r2SCAN gives Y3Pd4Ge4 [Immm] a formation energy relative to the convex hull of 34 meV/atom, a cohesive energy of 4.95 eV atom⁻¹, a density of states at the Fermi level of 0.55 per eV per atom, an unenhanced Sommerfeld coefficient γ of 14.2 mJ/(mol K²) and a density of 7.66 g/cc.

PBEsol+DMFT predicts that Ta2CrFe [P4/mmm] has a coefficient of the T-linear term in the electronic heat capacity of 9.452 mJ/(mol K²).

r2SCAN predicts that Ba2YZrO6 [Fm-3m] has a formation energy relative to the convex hull of 92 meV/atom, a cohesive energy of 6.37 eV atom⁻¹, a density of states at the Fermi level of 0.50 per eV per atom, an unenhanced Sommerfeld coefficient γ of 11.9 mJ/(mol K²) and a density of 5.70 g/cc.

PBEsol predicts that Hf2TiSiO8 [I-4m2] has a direction-averaged CLTE at 300 K of 2.536 ppm/K, a mode-averaged Grüneisen parameter at T = 300 K of 0.642, a heat capacity Cp at 300 K of 214.1 J/(mol K) and an entropy at 298.15 K of 212.9 J/(mol K).

r2SCAN predicts that HfFe6Ge6 [P6/mmm] has a formation energy relative to the convex hull of 0.0 meV/atom, a cohesive energy of 4.61 eV atom⁻¹, a density of states at the Fermi level of 0.22 per eV per atom, an unenhanced Sommerfeld coefficient γ of 6.9 mJ/(mol K²), a density of 8.78 g/cc and a ΔHf (incl. SOC) of -0.173 eV atom⁻¹.

r²SCAN+rVV10 predicts that ordered Ta0.5Nb0.5Se2 [C2/m] has a formation energy relative to the convex hull of 36 meV/atom, a cohesive energy of 5.26 eV atom⁻¹, a density of states at the Fermi level of 0.58 per eV per atom, an unenhanced Sommerfeld coefficient γ of 4.11 mJ/(mol K²), a density of 7.39 g/cc and a ΔHf (incl. SOC) of -0.937 eV atom⁻¹.

PBEsol+DMFT predicts that Mg6YSc3Co4 [Cm] has a coefficient of the T-linear term in the electronic heat capacity of 30.80 mJ/(mol K²).

PBEsol+DMFT predicts that TaCoAl [Imma] has a coefficient of the T-linear term in the electronic heat capacity of 10.596 mJ/(mol K²).

PBEsol+DMFT gives W2NiP3 [C2/m] a coefficient of the T-linear term in the electronic heat capacity of 5.904 mJ/(mol K²).

r2SCAN gives ThReB4 [Cmmm] a formation energy relative to the convex hull of 0.0 meV/atom, a cohesive energy of 6.96 eV atom⁻¹, a density of states at the Fermi level of 0.21 per eV per atom, an unenhanced Sommerfeld coefficient γ of 2.94 mJ/(mol K²), a density of 11.45 g/cc and a ΔHf (incl. SOC) of -0.574 eV atom⁻¹.

r2SCAN predicts that Li2Ba3PaO6 [P-3m1] has a formation energy relative to the convex hull of 52 meV/atom, a cohesive energy of 5.58 eV atom⁻¹, a density of states at the Fermi level of 0.13 per eV per atom, an unenhanced Sommerfeld coefficient γ of 3.7 mJ/(mol K²), a density of 5.53 g/cc and a ΔHf (incl. SOC) of -2.867 eV atom⁻¹.

r2SCAN predicts that Nb6RhZn [I4/mmm] has a formation energy relative to the convex hull of 97 meV/atom, a cohesive energy of 5.80 eV atom⁻¹, a density of states at the Fermi level of 0.72 per eV per atom, an unenhanced Sommerfeld coefficient γ of 13.52 mJ/(mol K²) and a density of 8.84 g/cc.

r2SCAN gives Y5Te [Cm] a formation energy relative to the convex hull of 116 meV/atom, a cohesive energy of 4.22 eV atom⁻¹, a density of states at the Fermi level of 0.66 per eV per atom, an unenhanced Sommerfeld coefficient γ of 9.30 mJ/(mol K²), a density of 4.90 g/cc and a ΔHf (incl. SOC) of -0.408 eV atom⁻¹.

r²SCAN+rVV10 gives BaCa3Ni [Pmn2_1] a formation energy relative to the convex hull of 54 meV/atom, a cohesive energy of 2.74 eV atom⁻¹, a density of states at the Fermi level of 0.64 per eV per atom, an unenhanced Sommerfeld coefficient γ of 7.50 mJ/(mol K²) and a density of 2.76 g/cc.

PBEsol+DMFT gives MnW5Si2 [P-4m2] a coefficient of the T-linear term in the electronic heat capacity of 11.248 mJ/(mol K²).

PBEsol+DMFT predicts that V2FeCo3 [C2] (+3% biaxial strain in the (001) plane) has a coefficient of the T-linear term in the electronic heat capacity of 62.16 mJ/(mol K²).